DFT results

At the r2SCAN level, Sr2Si5N8 (space group Pmn21) shows a static dielectric constant κ of 12.4.